YNi$_{4}$Si [Cmmm, orthorhombic] was studied in r2SCAN meta-GGA, where its electron phonon coupling lambda equals 0.27, its three lowest branches share of lambda equals 21 %, its superconducting temperature equals 0.00 K, its superconducting temperature anisotropic equals 0.00 K, its Sommerfeld coefficient with phonon enhancement equals 10 mJ/(K² mol of formula units) and its states of both spins at Fermi level equals 0.58 per eV per atom.
Sc$_{6}$Ru$_{5}$Si [Cmmm, orthorhombic] was studied in r2SCAN meta-GGA, where its electron phonon coupling lambda equals 0.23, its three lowest branches share of lambda equals 24 %, its superconducting temperature equals 0.00 K, its superconducting temperature anisotropic equals 0.00 K, its Sommerfeld coefficient with phonon enhancement equals 17 mJ/(K² mol of formula units) and its states of both spins at Fermi level equals 0.49 per eV per atom.
Y$_{2}$Ni$_{2}$Ga [Immm, orthorhombic] was studied in r2SCAN meta-GGA, where its electron phonon coupling lambda equals 0.39, its three lowest branches share of lambda equals 30 %, its superconducting temperature equals 0.21 K, its superconducting temperature anisotropic equals 0.23 K, its superconducting temperature by McMillan's formula equals 0.24 K and its superconducting temperature by Allen and Dynes formula equals 0.24 K.
TbCo2Si2 [I4/mmm] was studied in r2SCAN meta-GGA, where its electron phonon coupling lambda equals 0.18, its three lowest branches share of lambda equals 28 %, its superconducting temperature without 4f moments equals 0.00 K, its superconducting temperature anisotropic without 4f moments equals 0.00 K, its Sommerfeld coefficient with phonon enhancement equals 5.9 mJ/(K² mol of formula units) and its states of both spins at Fermi level equals 0.43 per eV per atom.
Within r2SCAN meta-GGA, YPdCuSi2 [I-4m2] is found to have an electron phonon coupling lambda of 0.30, a three lowest branches share of lambda of 28 %, a superconducting temperature of 0.00 K, a superconducting temperature anisotropic of 0.00 K, a Sommerfeld coefficient with phonon enhancement of 4.9 mJ/(K² mol of formula units) and a states of both spins at Fermi level of 0.32 per eV per atom.
Within PBEsol with spin–orbit coupling, Ni$_{2}$ZrSb [P6$_{3}$/mmc, hexagonal] is found to have an electron phonon coupling lambda of 0.43, a three lowest branches share of lambda of 27 %, a superconducting temperature of 0.51 K, a superconducting temperature anisotropic of 0.68 K, a superconducting temperature by McMillan's formula of 0.57 K and a superconducting temperature by Allen and Dynes formula of 0.58 K.
Within PBEsol with spin–orbit coupling, PdAuBi2 [P-3m1] is found to have an electron phonon coupling lambda of 0.48, a three lowest branches share of lambda of 44 %, a superconducting temperature of 0.44 K, a superconducting temperature anisotropic of 0.44 K, a superconducting temperature by McMillan's formula of 0.51 K and a superconducting temperature by Allen and Dynes formula of 0.52 K.
Within r2SCAN meta-GGA, V$_{7}$Si [I4/mmm, tetragonal] is found to have an electron phonon coupling lambda of 1.27, a three lowest branches share of lambda of 26 %, a superconducting temperature of 21 K, a superconducting temperature anisotropic of 21 K, a superconducting temperature by McMillan's formula of 20 K and a superconducting temperature by Allen and Dynes formula of 22 K.
LiCaSn [P$\bar{6}$m2, hexagonal] was studied in r2SCAN meta-GGA, where its electron phonon coupling lambda equals 0.28, its three lowest branches share of lambda equals 25 %, its superconducting temperature equals 0.00 K, its superconducting temperature anisotropic equals 0.00 K, its Sommerfeld coefficient with phonon enhancement equals 2.9 mJ/(K² mol of formula units) and its states of both spins at Fermi level equals 0.32 per eV per atom.
Mg6In2N [Fm-3m] was studied in r2SCAN meta-GGA, where its electron phonon coupling lambda equals 0.41, its three lowest branches share of lambda equals 27 %, its superconducting temperature equals 0.33 K, its superconducting temperature anisotropic equals 0.37 K, its superconducting temperature by McMillan's formula equals 0.41 K and its superconducting temperature by Allen and Dynes formula equals 0.42 K.
Within r2SCAN meta-GGA, Ti$_{4}$ON$_{3}$ [Pm$\bar{3}$m, cubic] is found to have an electron phonon coupling lambda of 1.19, a three lowest branches share of lambda of 43 %, a superconducting temperature of 23 K, a superconducting temperature anisotropic of 24 K, a superconducting temperature by McMillan's formula of 23 K and a superconducting temperature by Allen and Dynes formula of 24 K.
BaPd2In3 [Cmcm] was studied in r2SCAN meta-GGA, where its electron phonon coupling lambda equals 0.51, its three lowest branches share of lambda equals 22 %, its superconducting temperature equals 0.74 K, its superconducting temperature anisotropic equals 0.84 K, its superconducting temperature by McMillan's formula equals 0.85 K and its superconducting temperature by Allen and Dynes formula equals 0.87 K.